Within r2SCAN meta-GGA, Ba₃MoS₆ (P-1, triclinic) is found to have a formation enthalpy of -1.56 eV per atom.
FrAuPo (Pmma, orthorhombic) was studied in r²SCAN+rVV10, where its energy above the ground-state hull equals 0.0 meV atom⁻¹, its D_calc equals 8.35 g/cm³ and its ΔHf (incl. SOC) equals -0.557 eV per atom.
Au₂HgSiSSe₃ (Cm, monoclinic) was studied in r²SCANh, where its theoretical smallest direct gap equals 1.427 eV and its median optical excitation energy equals 5.171 eV.
AgCuCdSiSe₄ (Pc, monoclinic) was studied in r²SCAN+rVV10, where its D_calc equals 5.52 g/cm³, its energy above the lowest-energy combination of other phases equals 12 meV atom⁻¹ and its cohesive energy Ec equals 3.47 eV per atom.
MgCd₃Se₄ (P-43m, cubic) was studied in r2SCAN meta-GGA, where its compression modulus equals 51 GPa.
Holes in CuSbF6 (Fm-3m) was studied in HSE06 + spin-orbit coupling, where its Seebeck coefficient α for a doping density of 1e+18/cm³ at 300 K equals 779 μV K⁻¹, its Seebeck coefficient α for a doping density of 1e+19/cm³ at 300 K equals 593 μV K⁻¹, its Seebeck coefficient α for a doping density of 1e+20/cm³ at 300 K equals 394 μV K⁻¹ and its Seebeck coefficient α for a doping density of 1e+21/cm³ at 300 K equals 197 μV K⁻¹.
Within r2SCAN meta-GGA, Sr₃Rh₇P₂ (R-3m, rhombohedral) is found to have a Rh 4d orbital occupancy per atom of 8.4, a centroid of the occupied Rh 4d PDOS (EF = 0) of -2.28 eV, a P 3p orbital occupancy per atom of 3.3 and a centroid of the occupied P 3p PDOS (EF = 0) of -5.53 eV.
a (010)-oriented CdZn₂S₃ surface (Imm2, orthorhombic) was studied in r2SCAN meta-GGA, where its specific surface energy equals 0.53 J m-2.